1. Cu2 Mg3 Ni1 Y6 (Cmmm): DFT-PBEsol lowest zone-center optical phonon frequency (negative if imaginary) 61.09 cm^-1
2. Na3 Nb1 Pb2 S6 (C2/m): DFT-HSE06 calculated Eg 1.14 eV
3. Mg3ZnBi (P21/m): DFT-r2SCAN V/N 23.0 Å³ per atom
4. Au1 Ti2 W1 (P4/mmm): DFT-r2SCAN Ti–W nearest-neighbor distance 2.71 Å, Ti–Au nearest-neighbor distance 2.83 Å
5. Ir1 S4 Sb1 (C2/m), T = 600 K: r2SCAN+rVV10 median phonon group velocity (heat-carrying modes, minimum-κ direction) 1.1 km/s, median heat-carrier lifetime in the least thermally conductive direction 46 ps
6. Ba2 Rh2 Sn1 (C2/c): DFT-r2SCAN average atomic basin volume of barium from Bader analysis 26.8 Å³, average atomic basin volume of rhodium from Bader analysis 25.8 Å³, average atomic basin volume of tin from Bader analysis 28.1 Å³
7. Gd5 O12 V2 (C2), T = 300 K: r2SCAN+U lattice thermal conductivity κL 6.6 W/m·K, kL (no isotope scattering) 6.6 W/m·K, phonon thermal conductivity for a grain size of 100 nm 3.9 W/m·K, lattice thermal diffusivity αL 2.7 mm²/s, volumetric specific heat at constant volume 2.46 MJ/(m³ K), heat-capacity-weighted anharmonic linewidth-to-frequency ratio in percent 2.2
8. 15R-zinc sulfide, Zn-site vacancy (VZn), Wyckoff position 3a (0, 0, 0): r2SCAN with HSE06 band edges (remark: further charges may be stable) E(2−/−) - E_VBM 1.33 eV, E_CBM - E(2−/−) 2.09 eV
9. GaPSe2S2 (P1): r2SCAN+rVV10 average on-site harmonic force constant for gallium 166 N/m, average on-site harmonic force constant for phosphorus 323 N/m, average on-site harmonic force constant for selenium 139 N/m, average on-site harmonic force constant for sulfur 157 N/m
10. GeSi2As3 (C2/m): optB86b-vdW interlayer sliding barrier 2.44 meV/Å^2, interlayer sliding barrier (at the harder gap if there are two) 2.44 meV/Å^2
11. Mo2Ru3Ni3 (P-6m2), Pt substituting for Ru, 1 in 9: DFT-r2SCAN lattice constant a 5.361 Å, lattice constant c 4.174 Å, average of the 12 shortest interatomic distances from the doping site 2.660 Å, per-atom volume change ΔV/V0 0.518 %
12. GeSi7O16 (P3121), electrons: HSE06 with spin–orbit coupling highest power factor normalised by the relaxation time at room temperature 2.9 ×10¹⁰ W/(m K² s), highest power factor normalised by the relaxation time at 600 K 8.6 ×10¹⁰ W/(m K² s), highest power factor normalised by the relaxation time at 900 K 15 ×10¹⁰ W/(m K² s)
13. Ca2CuGe3 (P6/mmm): DFT-r2SCAN interband contribution to ε2 at 3 eV 14, interband contribution to ε2 at 5 eV 7.1
14. Hg4NiF10 (C2/m): DFT-HSE06 calculated Eg (direct) 2.26 eV, calculated fundamental gap including spin–orbit effects 2.26 eV
15. AlN (101̄0) with an InGa₃N₄ (010) [wurtzite (11-20)] overlayer: r2SCAN+rVV10 W_sep 1.83 J/m2, minimum interfacial distance 1.92 Å, interfacial dipole 0.0918 eV
16. Ir2 Mg4 Si1 Sn1 (P6̄m2): DFT-r2SCAN ρλ along the worst axis 73.8 ×10⁻¹⁶ Ω m²